Calculated properties

Nb2CSb2 in R-3m, 121Sb Mössbauer spectrum | r2SCAN+rVV10 | Sb isomer shift relative to InSb -2.70 mm/s | Sb quadrupole interaction eQV_zz 16.20 mm/s | main component Vzz of the EFG tensor at Sb -37.0 ×10²¹ V/m² | Sb quadrupolar asymmetry parameter ηQ 0.00
CrPd5Sb in P4/mmm, 121Sb Mössbauer spectrum | DFT (r2SCAN) | Sb isomer shift relative to InSb 1.58 mm/s | Sb quadrupole interaction eQV_zz 1.83 mm/s | main component Vzz of the EFG tensor at Sb -4.18 ×10²¹ V/m² | Sb quadrupolar asymmetry parameter ηQ 0.00
Eu3Zn2Sb3O14 in R-3m, 121Sb Mössbauer spectrum | DFT (r2SCAN) | Sb isomer shift relative to InSb 8.15 mm/s | Sb quadrupole interaction eQV_zz 6.45 mm/s | main component Vzz of the EFG tensor at Sb -14.7 ×10²¹ V/m² | Sb quadrupolar asymmetry parameter ηQ 0.09
CdBaSbH in P4/nmm, 121Sb Mössbauer spectroscopy | r2SCAN+rVV10 | Sb isomer shift relative to InSb 0.35 mm/s | Sb quadrupole interaction eQV_zz -1.41 mm/s | main component Vzz of the EFG tensor at Sb 3.22 ×10²¹ V/m² | Sb quadrupolar asymmetry parameter ηQ 0.00